Simulation summary

Calculations on InAgGeSe$_{4}$ (I$\bar{4}$, tetragonal) with r²SCAN+rVV10 yield an ab-plane effective electron mass of 0.15 m_0 and a c-axis electron effective mass of 0.18 m_0. With r²SCAN+U+rVV10, we obtain for a (10$\bar{1}$0)-oriented cobalt(II) bromide surface (P$\bar{3}$m1, trigonal) (Br-terminated, with Co beneath, from the bulk band edges) a valence band maximum below the vacuum level of 7.36 eV. Calculations on Cu$_{2}$SiP$_{2}$ (I$\bar{4}$2d, tetragonal) with DFT (r2SCAN) yield a closest Si–P contact distance of 2.24 Å and a closest Cu–P contact distance of 2.28 Å. With r²SCAN+U, we obtain for WU$_{3}$Rb$_{2}$O$_{12}$ (C2/m, monoclinic) an average Bader volume of Rb of 32.4 Å3, an average Bader volume of U of 15.1 Å3, an average Bader volume of W of 8.5 Å3 and an average Bader volume of O of 17.1 Å3. With DFT (r2SCAN), we obtain for Cu2HgGeSe2Te2 (Fmm2) a lattice parameter along the a axis of 8.485 Å, a unit-cell edge length b of 8.519 Å, a c-axis lattice parameter of 11.49 Å, a D$_{calc}$ of 6.507 g/cm³ and a nearest-neighbor distance averaged over all atoms of 2.505 Å. Calculations on Mg2Nb3W5 (R-3m) with DFT (r2SCAN) yield a D$_{calc}$ of 12.21 g/cm³, an energy relative to the most stable decomposition products of 362 meV/atom, an atomisation energy per atom of 5.94 eV/atom and a Fermi-level density of states of 0.74 per eV per atom. Calculations on Zr$_{4}$SiC$_{2}$S (P$\bar{6}$m2, hexagonal) with DFT (r2SCAN) yield a S 3p PDOS per atom integrated over occupied states of 4.6 and an occupied S 3p band centre relative to E$_{F}$ of -5.17 eV. With r²SCAN with spin–orbit coupling, we obtain for Mg2ZnN2 (I4/mmm) (remark: The undoped crystal's own electrons and holes change the coefficient by 10 μV/K or more up to 10¹⁸ per cm³ at 600 K and up to 10¹⁹ at 900 K, and the second set's often at heavier doping and lower temperature too. Those values, of which some even have their sign reversed, hang on the gap, and on giving electrons and holes the same relaxation time. r2SCAN usually makes a gap too narrow. HSE06 gives these bands a gap of 1.33 eV) a σ$_{a}$/τ (undoped, 600 K) of 0.019 ×10¹⁸ per Ω m s, a σ$_{a}$/τ (undoped, 900 K) of 0.36 ×10¹⁸ per Ω m s, an intrinsic electrical conductivity in the c direction divided by the relaxation time at 600 K of 0.016 ×10¹⁸ per Ω m s and an intrinsic electrical conductivity in the c direction divided by the relaxation time at 900 K of 0.29 ×10¹⁸ per Ω m s.